Computed values

- Ruddlesden-Popper Ba2PbO4 (I4/mmm): r2SCAN+rVV10 magnetic moment 0.00 μB/formula unit
- cubic MgZn3Te4 (magnesium zinc telluride) (P-43m, No. 215): r2SCAN magnetic moment 0.00 μB/formula unit
- NaMoTl2F6 (Fm-3m): sX-LDA magnetic moment 3.0 μB/formula unit
- monoclinic technetium dibromide (TcBr2) (C2/m, No. 12): r2SCAN+rVV10 magnetic moment 0.00 μB/formula unit